{"formula": "Zr3S", "sg": "Cmcm, #63", "xc": "r2SCAN", "conventional cell volume [Å³]": 313.0, "number of atoms in the cell": 16, "volume per atom [Å³]": 19.56}
{"formula": "LiIr2Ga2Sn", "sg": "P63/mmc", "xc": "r2SCAN", "conventional cell volume [Å³]": 188.6, "number of atoms in the cell": 12}